First-principles data

At the r²SCAN level, SrAl$_2$(PO$_4$)$_2$F$_2$ (No. 19) shows a Fröhlich coupling constant α for electrons of 3.61, an electron polaron binding energy E$_p$ of 217 meV, a m*$_{pol}$ (electron) of 1.4 m_e, a hole–LO-phonon Fröhlich coupling α$_h$ of 12.8 and an effective LO phonon energy ħω_LO of 57 meV.

At the r²SCAN level, CsTlBe$_2$F$_8$ (No. 12) shows a cesium 5p occupation number per atom of 5.9, an occupied Cs 5p band center relative to the valence band maximum of -3.81 eV, a thallium 6s occupation number per atom of 0.6, an occupied Tl 6s band center relative to the valence band maximum of -5.47 eV, a thallium 6p occupation number per atom of 0.5 and an occupied Tl 6p band center relative to the valence band maximum of -3.34 eV.